First-principles data

Na$_{2}$Ta$_{5}$N$_{8}$ in P2/m was studied in r2SCAN, where its conventional cell volume equals 176.0 Å³, its number of formula units Z equals 1 and its volume per atom equals 11.73 Å³.